Simulation summary

With DFT (PBEsol), we obtain for tetragonal As2FeU (space group P4/nmm) a volume of the unit cell (8 atoms) of 132.7 Å³. Calculations on PbMoO4 (space group I41/amd) with r2SCAN-L yield a volume of the unit cell of 413.3 Å³, a number of atoms in the cell of 24 and a volume per atom of 17.22 Å³. Calculations on trigonal AuGaS2 (space group P3m1) with r2SCAN meta-GGA yield a volume of the unit cell (4 atoms) of 74.84 Å³ and a volume per atom of 18.71 Å³. With PBE+D3, we obtain for tetragonal Al3As6Ga4P (space group I-4m2) a volume of the unit cell of 643.5 Å³ and a number of atoms in the cell of 28. Calculations on monoclinic Au2CdSe3SiTe (space group Cm) with PET-OMat-S (machine-learned potential) yield a volume of the unit cell (16 atoms) of 438.0 Å³. With DFT (PBEsol), we obtain for Cd2Mg2S3Se (space group Cm) a volume of the unit cell (16 atoms) of 392.6 Å³ and a volume per atom of 24.54 Å³. With r2SCAN meta-GGA, we obtain for trigonal Pb3Si2Sn3 (space group P3m1) a volume of the unit cell of 266.3 Å³ and a number of atoms in the cell of 8. Calculations on tetragonal BaLa2Se5Zn (space group I4/mcm) with DFT (PBEsol) yield a volume of the unit cell of 944.7 Å³ and a number of formula units Z of 4. With r2SCAN meta-GGA, we obtain for monoclinic CrFeMn2Ta2 (space group C2/m) (remark: doubtful) a volume of the unit cell (Z = 2) of 163.9 Å³ and a volume per atom of 13.66 Å³. With r2SCAN meta-GGA, we obtain for tetragonal Ba8InMg2Sn (space group I4/mmm) a volume of the unit cell (Z = 2) of 1177 Å³. With DFT (PBEsol), we obtain for monoclinic F8Mg2NiSr (space group P2/m) a volume of the unit cell (12 atoms) of 153.4 Å³ and a volume per atom of 12.78 Å³. With HSE06 hybrid DFT, we obtain for monoclinic CdCu8O24Sr15 (space group C2) a volume of the unit cell of 1377 Å³ and a number of atoms in the cell of 96. Calculations on Mg2InSc3Cu6 (space group Immm) with PET-OMat-S (machine-learned potential) yield a volume of the unit cell of 392.5 Å³ and a number of atoms in the cell of 24. Calculations on V3S5 (space group P1) with r2SCAN meta-GGA yield a volume of the unit cell (Z = 2) of 272.5 Å³. With MACE-MPA-0 (machine-learned potential), we obtain for triclinic GeO4Rb4 (space group P-1) a volume of the unit cell (Z = 2) of 399.0 Å³. With r2SCAN+SOC, we obtain for hexagonal O2Sc4SeSn (space group P-6m2) a volume of the unit cell of 128.1 Å³, a number of atoms in the cell of 8 and a volume per atom of 16.01 Å³. With DFT (PBEsol), we obtain for CoNi3Al4 (space group Pm) a volume of the unit cell (Z = 1) of 95.27 Å³ and a volume per atom of 11.91 Å³. With DFT-LDA, we obtain for trigonal GaIn2PSb2 (space group P3m1) a volume of the unit cell (12 atoms) of 344.7 Å³ and a volume per atom of 28.73 Å³. With PBE+D3(BJ), we obtain for trigonal Re2SSeTe2 (space group P3m1) a volume of the unit cell of 122.8 Å³ and a number of formula units Z of 1. Calculations on tetragonal Nb3P (space group I-4) with r2SCAN meta-GGA yield a volume of the unit cell (32 atoms) of 527.4 Å³. Calculations on monoclinic Hf2N6YZr3 (space group C2/m) with r2SCAN+D3(BJ) yield a volume of the unit cell (24 atoms) of 291.1 Å³. Calculations on monoclinic O9P3Zn (space group Cc) with r2SCAN meta-GGA yield a volume of the unit cell (52 atoms) of 646.9 Å³. Calculations on rhombohedral Hg4MgSe2Te3 (space group R3m) with DFT (PBEsol) yield a volume of the unit cell (hexagonal axes) of 958.5 Å³, a number of atoms in the cell of 30 and a volume per atom of 31.95 Å³. Calculations on BaAu (space group Pnma) with r2SCAN meta-GGA yield a volume of the unit cell (Z = 4) of 268.0 Å³. With DFT (PBE), we obtain for tetragonal Bi2DyIO4 (space group P4/mmm) a volume of the unit cell (Z = 1) of 151.7 Å³. With SevenNet-0 (machine-learned potential), we obtain for rhombohedral BaHfSb2 (space group R-3m) a volume of the unit cell (hexagonal axes) of 395.0 Å³ and a number of formula units Z of 3. Calculations on cubic CuPRu (space group F-43m) with MS1 yield a volume of the unit cell (12 atoms) of 159.6 Å³ and a volume per atom of 13.30 Å³. Calculations on orthorhombic Cd4MgTe7Zn2 (space group Imm2) with PET-MAD-S 1.6 (machine-learned potential) yield a volume of the unit cell of 922.7 Å³ and a number of formula units Z of 2. With r2SCAN meta-GGA, we obtain for BaCaRu2O8 (space group R-3) a volume of the unit cell (hexagonal axes, 36 atoms) of 556.2 Å³. With r2SCAN meta-GGA, we obtain for rhombohedral Cu8MgY3 (space group R3m) a volume of the unit cell (hexagonal axes) of 580.7 Å³ and a number of atoms in the cell of 36. With rev-vdW-DF2, we obtain for monoclinic B4Mn (space group P21/c) a volume of the unit cell of 143.8 Å³, a number of atoms in the cell of 20 and a volume per atom of 7.190 Å³. Calculations on SrVF6 (space group R-3m) with HSE06 hybrid DFT yield a volume of the unit cell (hexagonal axes, Z = 3) of 311.0 Å³ and a volume per atom of 12.96 Å³.